First-principles data

According to r2SCAN, La3Co4Si4 in I-43m has a cell volume (22 atoms) of 390.7 Å³.

According to r2SCAN+D3(BJ)-ATM+SOC, YPd7 in Fm-3m has a cell volume of 506.4 Å³ and a number of atoms in the cell of 32.

According to PBEsol, Ag2PbSnO4 in P-6m2 has a cell volume of 131.5 Å³ and a number of formula units Z of 1.

At the r2SCAN level, BaCuOSe in Cmme shows a cell volume (16 atoms) of 349.9 Å³.